Calculated properties

Task: estimate the r²SCAN+rVV10 result for SnIrTeSe6 (R-3).
Answer: unit cell volume (hexagonal axes, 54 atoms) 1334 Å³ and volume per atom 24.70 Å³

Task: estimate the HISS result for Ba4ZnAu (P4/mmm, No. 123).
Answer: unit cell volume 272.1 Å³ and number of atoms in the cell 6

Task: estimate the PET-OMat-S (machine-learned potential) result for Te2MoO9 (P-3m1, No. 164).
Answer: unit cell volume 166.7 Å³ and number of formula units Z 1

Q: What does PBEsol give for Mo2FeTe4 (P-1, No. 2)?
A: The volume of the unit cell (Z = 2) is 329.4 Å³ and the volume per atom is 23.53 Å³.

Q: What does r2SCAN give for Ca3Sn2GeF18 (R32)?
A: The cell volume V (hexagonal axes) is 1054 Å³, the number of atoms in the cell is 72 and the volume per atom is 14.64 Å³.

Q: What does r2SCAN give for Er5S7 (C2/m, No. 12)?
A: The volume of the unit cell (24 atoms) is 529.2 Å³.

Task: estimate the PET-OMat-S (machine-learned potential) result for CaAgLaGa (F-43m, No. 216).
Answer: cell volume (16 atoms) 423.4 Å³

Task: estimate the HSE03 result for Ni3Pd6Sn2Bi (P3m1, No. 156).
Answer: unit cell volume (12 atoms) 184.6 Å³

Task: estimate the r2SCAN result for CoSnF6 (R-3, No. 148).
Answer: cell volume (hexagonal axes) 320.0 Å³ and number of atoms in the cell 24

Q: What does r2SCAN give for TiMnAl2 (P4/mmm, No. 123)?
A: The volume of the conventional unit cell (Z = 1) is 60.76 Å³.

Q: What does HSE06 give for NaMoIn2F6 (Fm-3m)?
A: The volume of the unit cell (Z = 4) is 658.0 Å³ and the volume per atom is 16.45 Å³.

Q: What does r²SCAN+U give for sodium ferrite (Pna2_1, No. 33)?
A: The cell volume is 217.4 Å³ and the number of atoms in the cell is 16.

Q: What does r2SCAN give for ScCd7 (Cmcm, No. 63)?
A: The unit-cell volume (32 atoms) is 685.8 Å³.

Q: What does r2SCAN give for Al7V24SbO72 (P-1, No. 2)?
A: The volume of the unit cell is 1539 Å³ and the number of atoms in the cell is 104.

Q: What does PBEsol give for B1 cadmium oxide?
A: The conventional cell volume is 103.2 Å³ and the number of atoms in the cell is 8.

Q: What does PBE give for Na2PtI6 (Fm-3m, No. 225)?
A: The cell volume V (36 atoms) is 1416 Å³.